According to r2SCAN+U, at the ground state's structure, LaSi3N5 (space group P2_12_12_1, no. 19) has an estimated depth of Ce³⁺'s 5d level below the conduction band of 0.53 eV.
According to PBEsol, at the ground state's structure, grossular garnet Ca3Al2Si3O12 has an estimated depth of Ce³⁺'s 5d level below the conduction band of 1.33 eV.
At the r2SCAN+U, at the ground state's structure level, calcium ferrite-type SrSc2O4 shows an estimated depth of Ce³⁺'s 5d level below the conduction band of 0.55 eV.